Calculated properties

Calculations on TaCoRhPd (Pmmm) with r²SCAN yield a Ta 5d partial density of states at the Fermi level per eV per Ta atom of 0.34, a Co 3d partial density of states at the Fermi level per eV per Co atom of 0.53, a Rh 4d partial density of states at the Fermi level per eV per Rh atom of 0.24 and a Pd 4d partial density of states at the Fermi level per eV per Pd atom of 0.19.
Calculations on Sr2MgIn3Ga4 (P-4m2) with r²SCAN yield a Sr 4d partial density of states at the Fermi level per eV per Sr atom of 0.24, an In 5s partial density of states at the Fermi level per eV per In atom of 0.020, an In 5p partial density of states at the Fermi level per eV per In atom of 0.15, a Ga 4s partial density of states at the Fermi level per eV per Ga atom of 0.059 and a Ga 4p partial density of states at the Fermi level per eV per Ga atom of 0.31.
Calculations on LaVAs3 (Pbcm) with r²SCAN yield a La 5d partial density of states at the Fermi level per eV per La atom of 0.20, a La 4f partial density of states at the Fermi level per eV per La atom of 0.069, a V 3d partial density of states at the Fermi level per eV per V atom of 0.82, an As 4s partial density of states at the Fermi level per eV per As atom of 0.020 and an As 4p partial density of states at the Fermi level per eV per As atom of 0.20.
With r²SCAN, we obtain for ScZrAu (Pnma) a Sc 3d partial density of states at the Fermi level per eV per Sc atom of 0.43, a Zr 4d partial density of states at the Fermi level per eV per Zr atom of 0.54 and an Au 5d partial density of states at the Fermi level per eV per Au atom of 0.074.
With r²SCAN, we obtain for Ca5Pd2Pt (I4/mcm) a Ca 3d partial density of states at the Fermi level per eV per Ca atom of 0.42, a Pd 4d partial density of states at the Fermi level per eV per Pd atom of 0.10 and a Pt 5d partial density of states at the Fermi level per eV per Pt atom of 0.11.
With r²SCAN, we obtain for Ca2PdAu3 (Pmm2) a Ca 3d partial density of states at the Fermi level per eV per Ca atom of 0.24, a Pd 4d partial density of states at the Fermi level per eV per Pd atom of 0.21 and an Au 5d partial density of states at the Fermi level per eV per Au atom of 0.054.
With r²SCAN, we obtain for Ta3VMo (C2/m) a Ta 5d partial density of states at the Fermi level per eV per Ta atom of 0.62, a V 3d partial density of states at the Fermi level per eV per V atom of 1.01 and a Mo 4d partial density of states at the Fermi level per eV per Mo atom of 0.48.
With r²SCAN, we obtain for KCuCrSe2S (P2_1/m) a Cu 3d partial density of states at the Fermi level per eV per Cu atom of 0.35, a Cr 3d partial density of states at the Fermi level per eV per Cr atom of 0.19, a Se 4p partial density of states at the Fermi level per eV per Se atom of 0.44 and a S 3p partial density of states at the Fermi level per eV per S atom of 0.18.